First-principles data

| formula | space group | functional | result |
|---|---|---|---|
| BaRh₆B₄ | P6/mmm, hexagonal | r²SCAN | conventional cell volume 158.2 Å³; number of formula units Z 1 |
| Na₃NbO₈ | I4̄2m, tetragonal | MACE-MPA-0 (machine-learned potential) | unit cell volume (Z = 2) 324.3 Å³ |
| AgMg₂GaTe₄ | I4̄2m, tetragonal | r2SCAN+rVV10 | cell volume V 508.3 Å³; number of atoms in the cell 16; volume per atom 31.77 Å³ |
| NaCl-type KBr | - | GGA-PBE | unit cell volume (8 atoms) 302.1 Å³ |
| cubic perovskite BaTiO₃ | - | PW91+U | volume of the conventional unit cell 66.51 Å³; number of atoms in the cell 5 |
| CuAuSn₈ | C222, orthorhombic | GGA-PBEsol | unit cell volume 480.8 Å³; number of formula units Z 2 |
| Pd₅Zn₂As | Pbam, orthorhombic | r²SCAN | unit cell volume (Z = 2) 234.1 Å³ |
| cementite (Fe₃C) | - | r2SCAN+D3 | unit cell volume (16 atoms) 152.0 Å³; volume per atom 9.500 Å³ |
| Ba₄Se₃Te | I4/mmm, tetragonal | PET-MAD-S 1.6 (machine-learned potential) | unit cell volume (16 atoms) 612.5 Å³ |
| Th₂TeBr₂ | R3̄m, rhombohedral | r2SCAN+rVV10 | unit cell volume (hexagonal axes) 453.3 Å³; number of formula units Z 3 |
| RbInGe | P6₃/mmc, hexagonal | r2SCAN+rVV10 | cell volume (6 atoms) 204.0 Å³; volume per atom 34.00 Å³ |
| Hf₃ZrP₃O | Imma, orthorhombic | MACE-MPA-0 (machine-learned potential) | unit cell volume 527.4 Å³; number of formula units Z 4; volume per atom 16.48 Å³ |
| LaYMg₄Cd₂ | P4/mmm, tetragonal | GAM | cell volume (8 atoms) 199.8 Å³; volume per atom 24.97 Å³ |
| MgAu2SiTe4 | I-42m | GGA-PBEsol | unit-cell volume 483.7 Å³; number of formula units Z 2 |
| LiB₂H₇ | Cc, monoclinic | GGA-PBE | volume of the conventional unit cell (40 atoms) 399.6 Å³ |
| NaLiNb₂O₆ | R3, rhombohedral | GGA-PBEsol | volume of the unit cell (hexagonal axes) 340.2 Å³; number of formula units Z 3 |
| HfNbCSi | R3m, rhombohedral | r²SCAN | unit cell volume (hexagonal axes) 177.4 Å³; number of atoms in the cell 12 |
| CsRbBr₂F₂ | Cmcm, orthorhombic | r2SCAN+D4 | unit cell volume (24 atoms) 686.7 Å³ |
| Sr₃CoIrO₆ | R3̄c, rhombohedral | r²SCAN | unit-cell volume (hexagonal axes) 885.1 Å³; number of atoms in the cell 66; volume per atom 13.41 Å³ |
| BaSnGe | P2/c, monoclinic | PET-OMat-S (machine-learned potential) | conventional cell volume 392.5 Å³; number of formula units Z 4; volume per atom 32.71 Å³ |
| Al₄SbN₃ | P2₁, monoclinic | r²SCAN | cell volume V (Z = 2) 229.3 Å³ |
| Hf₂TiTe₆ | C2/m, monoclinic | optB88-vdW | conventional cell volume (18 atoms) 552.5 Å³; volume per atom 30.69 Å³ |
| Pd₄Cd₃Al | I4/mmm, tetragonal | r2SCAN+SOC | cell volume V (16 atoms) 260.1 Å³ |
| Sr₃PdAl₃Ge₂ | P6̄2m, hexagonal | SG4 | unit cell volume (9 atoms) 201.5 Å³ |
| Si5Te8I2Br2 | P1 | r2SCAN+D4 | conventional cell volume 627.0 Å³; number of atoms in the cell 17 |
| U₃ReO₁₂ | Im3̄m, cubic | PBEsol+U | unit cell volume 535.4 Å³; number of formula units Z 2 |
| VRhZn | P4/nmm, tetragonal | r2SCAN+D3(BJ)-ATM | unit cell volume (6 atoms) 79.65 Å³ |
| SiO2 | Pna21 | GGA-PBE | cell volume V (Z = 4) 184.9 Å³; volume per atom 15.41 Å³ |
| NiAg₂Si | I4/mmm, tetragonal | MACE-MPA-0 (machine-learned potential) | volume of the unit cell 119.4 Å³; number of atoms in the cell 8; volume per atom 14.93 Å³ |
| BaMnTaN3 | Pna21 | r²SCAN | unit cell volume 387.8 Å³; number of atoms in the cell 24 |
| fluorite-type SnO2 | Fm-3m | rigid-ion Morse (force field) | volume of the unit cell (Z = 4) 130.5 Å³; volume per atom 10.87 Å³ |
| InGa₃As₂Sb₂ | R3m, rhombohedral | GGA-PBEsol | unit cell volume (hexagonal axes, 24 atoms) 647.3 Å³ |